Calculated properties

Task: estimate the MACE-MPA-0 (machine-learned potential) result for BaCaIr2O8 [C2].
Answer: cell volume 386.1 Å³, number of formula units Z 2 and volume per atom 16.09 Å³

Task: estimate the PBEsol result for In2Tl2Al3Sb7 [R3m].
Answer: volume of the conventional unit cell (hexagonal axes, 42 atoms) 1379 Å³

Task: estimate the r2SCAN result for TiRuAl2 [F-43m].
Answer: unit cell volume 229.0 Å³ and number of formula units Z 4

Task: estimate the r2SCAN result for Sr2MgReS6 [Fm-3m].
Answer: cell volume 882.0 Å³ and number of formula units Z 4

Q: What does RPBE+D3 give for InGaAl2Se6 [P1]?
A: The unit-cell volume is 263.3 Å³ and the number of atoms in the cell is 10.

Task: estimate the r2SCAN result for ZrPdAg [I4mm].
Answer: cell volume (6 atoms) 107.8 Å³ and volume per atom 17.96 Å³

Task: estimate the r2SCAN result for SrBr2 [Pnnm].
Answer: unit cell volume 229.8 Å³ and number of formula units Z 2

Q: What does PBE+D3(BJ) give for 1T-TiSe2 [P-3m1]?
A: The cell volume (3 atoms) is 61.48 Å³.

Task: estimate the PBEsol result for Y6Lu2O [Fm-3m].
Answer: conventional cell volume (36 atoms) 954.4 Å³

Q: What does LDA give for HfRu2Ti [P4/mmm]?
A: The volume of the conventional unit cell is 59.97 Å³ and the number of formula units Z is 1.

Q: What does r2SCAN give for sulvanite-type Cu3NbS4?
A: The volume of the unit cell is 164.6 Å³ and the number of atoms in the cell is 8.

Q: What does PET-OMat-S+D3(BJ) (machine-learned potential) give for CdHg2S3 [P1]?
A: The unit cell volume (12 atoms) is 273.0 Å³ and the volume per atom is 22.75 Å³.

Q: What does r2SCAN give for CaNi2As2 [I4/mmm]?
A: The cell volume V is 163.3 Å³ and the number of formula units Z is 2.

Q: What does N12 give for CsAuS [Cmcm]?
A: The volume of the unit cell is 412.4 Å³ and the number of atoms in the cell is 12.

Q: What does r2SCAN give for In6PAs2Sb3 [P3m1]?
A: The unit-cell volume is 375.8 Å³, the number of atoms in the cell is 12 and the volume per atom is 31.31 Å³.

Q: What does PBE give for Pb2SnTiO6 [I4/m]?
A: The volume of the conventional unit cell (20 atoms) is 264.4 Å³.

Task: estimate the r2SCAN result for CsKBa2Sb2 [P-6m2].
Answer: volume of the conventional unit cell (12 atoms) 490.4 Å³

Task: estimate the r2SCAN+rVV10 result for Ag2In2GeS6 [Cc].
Answer: conventional cell volume 1011 Å³, number of atoms in the cell 44 and volume per atom 22.97 Å³

Task: estimate the r2SCAN result for Ba2ScTaO6 [P4/mmm].
Answer: conventional cell volume (Z = 1) 140.5 Å³

Q: What does PET-MAD-S 1.6 (machine-learned potential) give for Ti5SiN8 [F-43m]?
A: The cell volume is 582.1 Å³ and the number of atoms in the cell is 56.

Q: What does PBEsol give for AlNbO4 [P21/c]?
A: The volume of the unit cell (Z = 2) is 112.6 Å³ and the volume per atom is 9.387 Å³.

Q: What does r2SCAN+rVV10 give for Ba6PtN [P-31m]?
A: The cell volume V (Z = 1) is 394.0 Å³ and the volume per atom is 49.25 Å³.

Q: What does r2SCAN-L give for CdCN2 [I-4m2]?
A: The unit cell volume is 135.6 Å³ and the number of formula units Z is 2.

Task: estimate the r2SCAN result for scheelite-type NaReO4.
Answer: unit cell volume (24 atoms) 330.7 Å³